DFT results

He migration by the interstitial mechanism in TiO2 (anatase, charge 0) was studied in RPA+ on r2SCAN's orbitals (remark: this method missed its lab check), where its migration barrier (in all three dimensions) equals 0.21 eV. Within HSE06 on a learned potential's paths, migration of the O vacancy in orthorhombic barium metaniobate [C2221, No. 20] (ion charge: -2, path: the easiest) is found to have a migration barrier of 1.47 eV. Migration of the Cu interstitial in hexagonal boron nitride (neutral, unpaired electrons: 1) was studied in HSE06 (remark: this method missed its lab check), where its migration barrier (within the (0 0 1) plane) equals 0.20 eV. Migration of the Ga interstitial in monoclinic zirconium(IV) oxide [P21/c, No. 14] (+1 charge state) was studied in HSE06, where its migration barrier (along [1 0 1]) equals 2.56 eV. Migration of the Pb interstitial in molybdomenite (lead(II) selenite) (ion charge: 2, path: the easiest) was studied in HSE06 on a learned potential's paths, where its migration barrier equals 0.76 eV. Migration of the P interstitial in zincblende cadmium(II) telluride (+1 charge state) was studied in RPA+ on HSE06's orbitals (remark: At the highest saddle the closed shell isn't the lowest electronic state; this method missed its lab check), where its migration barrier (in all three dimensions) equals 0.70 eV. Migration of the C interstitial in ordered zincblende In0.5Ga0.5As [P-4m2, No. 115] (neutral, unpaired electrons: 2) was studied in HSE06 (remark: The search reached its limit of time before it had tried every likely hop, so a lower path is likelier than usual; In r2SCAN, with 0 unpaired electrons, a form that isn't compact lies up to 0.2 eV below the one that the barrier counts from; In r2SCAN, at the highest saddle, a mostly filled level lies 0.22 eV above the host's conduction edge, so with that method's gap the defect may not hold this charge there; In HSE06 the form with 0 unpaired electrons is 0.08 eV lower, and its own barrier is 0.68 eV), where its migration barrier (within the (0 0 1) plane) equals 0.69 eV. Within RPA+ on HSE06's orbitals, migration of the Na interstitial in rhombohedral lithium metatantalate (+1 charge state) (remark: this method missed its lab check) is found to have a migration barrier (in all three dimensions) of 2.30 eV. Migration of the N interstitial in β-gallium sesquioxide (+1 charge state, unpaired electrons: 2) was studied in RPA+ on r2SCAN's orbitals (remark: If the spin changes on the way, to 0 unpaired electrons, the barrier in r2SCAN could be as low as 1.16 eV, or lower if opposite spins part; If the spin changes on the way, to 0 unpaired electrons, the barrier in HSE06 could be as low as 1.17 eV, or lower if opposite spins part; In r2SCAN, in the smaller cell, this record's own spin lies at only 1.11 eV at the highest saddle of the path with 0 unpaired electrons; this method missed its lab check), where its migration barrier (along [0 1 0]) equals 1.70 eV. Migration of the Ru interstitial in polar orthorhombic hafnium(IV) oxide (+2 charge state) was studied in RPA+ on r2SCAN's orbitals (remark: this method missed its lab check), where its migration barrier (along [0 0 1]) equals 3.60 eV. Within HSE06 on a learned potential's paths, migration of the S interstitial in BeZn3S4 [I-42m, No. 121] (path: the easiest) is found to have a migration barrier of 0.40 eV. Migration of the Ge vacancy in hexagonal GST147 (ion charge: 2, path: the easiest) was studied in HSE06 on a learned potential's paths, where its migration barrier equals 1.56 eV. Within RPA+ on r2SCAN's orbitals, migration of the Si interstitial in wurtzite aluminium nitride (neutral) (remark: this method missed its lab check) is found to have a migration barrier (within the (0 0 1) plane) of 0.68 eV. Within RPA+ on HSE06's orbitals, migration of the Li interstitial in ordered crystalline indium gallium zinc oxide (+1 charge state) (remark: this method missed its lab check) is found to have a migration barrier (along [0 1 0]) of 0.33 eV. Within r2SCAN on a learned potential's paths, migration of the Si vacancy in alpha-moly disilicide [I4/mmm, No. 139] (path: the easiest) is found to have a migration barrier of 0.62 eV. Within r2SCAN, migration of the Ag interstitial in zircon-type ZrSiO4 [I41/amd, No. 141] (+1 charge state) is found to have a migration barrier (along [0 0 1]) of 0.02 eV and a upper bound on the migration barrier (in all three dimensions) of 2.59 eV.